Computed values

compound  symmetry  theory  C_p(300 K) from r2SCAN [J/(mol K)]
trigonal La₂YO₃  P3̄m1, #164  r2SCAN+rVV10, quasi-harmonic to first order, at constant pressure, with the electrons' part, if any  136.2
tetragonal Cu₂BeGeSe₄  I4̄, #82  r2SCAN, quasi-harmonic to first order, at constant pressure, with the electrons' part, if any  184.8
monoclinic TiNb₂C₃  C2/m, #12  r2SCAN, quasi-harmonic to first order, at constant pressure, with the electrons' part, if any  111.6